## AlB2N3 (space group P-6m2)
r2SCAN+D4 results
volume of the conventional unit cell: 132.5 Å³
number of atoms in the cell: 12

## Fe$_2$V$_4$O$_{13}$ (space group P2$_1$/c)
r2SCAN+U results
volume of the conventional unit cell: 1123 Å³
number of atoms in the cell: 76

## AlGa2PAs2 (space group I-4m2)
SevenNet-l3i5 (machine-learned potential) results
volume of the conventional unit cell: 271.2 Å³
number of formula units Z: 2

## Ca$_2$InN (space group Cmcm)
r2SCAN+rVV10 results
volume of the conventional unit cell: 346.4 Å³
number of formula units Z: 4

## CaN6 (space group P21/m)
DFT-PBEsol results
volume of the conventional unit cell (Z = 2): 179.6 Å³
volume per atom: 12.83 Å³

## MnCo$_3$Se$_4$ (space group P$\bar{4}$3m)
DFT (LDA) results
remark: doubtful
volume of the conventional unit cell (8 atoms): 137.9 Å³

## Nb$_6$FeBi$_2$ (space group P$\bar{6}$2m)
DFT (r2SCAN) results
volume of the conventional unit cell: 170.3 Å³
number of atoms in the cell: 9
volume per atom: 18.92 Å³

## C$_{19}$H$_{16}$N$_4$S (space group P$\bar{1}$)
r2SCAN+rVV10 results
volume of the conventional unit cell (Z = 2): 763.2 Å³